Computed values

Tb2SiCl2 (P-3m1), Fe dopant on a Tb site; r2SCAN+rVV10 with HSE06 band edges; non-4f unpaired-electron count for net charge -1: 4